BaCo(PO4)2 in R-3, at 300 K / r2SCAN+U / frequency below which heat is carried in 100 nm grains (50%): 101 cm-1 / frequency below which heat is carried in 100 nm grains (90%): 347 cm-1
MgGa2Se2S2 in R-3m, at a temperature of 600 K / r2SCAN+rVV10 / lattice thermal conductivity (a): 8.5 W/(m K) / lattice thermal conductivity (b): 8.5 W/(m K) / lattice thermal conductivity (c): 1.2 W/(m K)
alpha-VIr, uniaxial strain ∥ [010]: +2.4% / WC / calculated band gap: 0.00 eV
(010) Sn2WO5 surface in P21/c, O-terminated, with Sn beneath / r2SCAN+rVV10 / tensile surface stress averaged over directions: 0.1 N/m
Na3Y3PaSe8 in R-3m / r2SCAN+rVV10 / mean electron mass: 0.90 electron masses
NbVWMo2 in P21/m / r²SCAN / unscreened plasma energy of free electrons: 6.61 eV / least unscreened plasma energy over polarisations: 5.98 eV / lowest plasmon: 10.91 eV / plasmonic quality −ε1/ε2 at 633 nm: 0.09 / sunlight absorbed by an opaque piece: 33 % / daylight through a 10 nm film: 16 %
Ag2FeAlO4 in P-3m1 / r2SCAN+U / calculated least direct gap slope with log volume: -0.27 eV / log moment slope with log volume: 0.07 / hydrostatic bulk modulus: 156 GPa
Ti3Cu2Ga4 in C2/m / r²SCAN / resistivity times mean free path along worst axis: 31.1 ×10⁻¹⁶ Ω m²
Y5GeP4 in I4/m / r²SCAN / shear modulus: 49.8 GPa / Young's modulus: 125 GPa / Poisson ratio: 0.25 / density: 4.56 g/cm³ / hydrostatic bulk modulus: 84.8 GPa / universal anisotropy index: 0.80
La5Ni2Pd5 in C2/m / r²SCAN / plasma frequency: 2.83 eV / rms Fermi velocity: 3.21 ×10⁵ m/s / resistivity times mean free path: 21.1 ×10⁻¹⁶ Ω m² / lowest plasma frequency: 2.56 eV / highest plasma frequency: 2.99 eV / resistivity times mean free path along best axis: 18.8 ×10⁻¹⁶ Ω m²
Cs4Rb3NaCl8 in R-3m / r2SCAN+rVV10 / field gradient Vzz (Rb): 2.44 ×10²¹ V/m² / field gradient's asymmetry (Rb): 0.65 / quadrupole coupling size (Rb): 7.88 MHz / highest NQR line (Rb): 4.21 MHz / field gradient Vzz (Na): 0.106 ×10²¹ V/m² / field gradient's asymmetry (Na): 0.00
Au8Zn2Al in C2/m, -3% biaxial strain in the (100) plane, other dimensions held / HISS / calculated band gap: 0.00 eV
Sr2MgTeO6 in C2/m / r2SCAN+U, scaled to measurement / energy of Mn²⁺'s emission from r2SCAN+U: 2.01 eV
FeGe(BO3)2 in P-1 / HSE / sizes of the largest moments within atomic spheres (Fe): 3.53 μB
Ni3Pd2Pt3 in C2/m / r²SCAN / energy of formation: -0.05 eV per atom
Mg14SiBi in P-6m2 / r²SCAN / volume: 22.2 Å³ per atom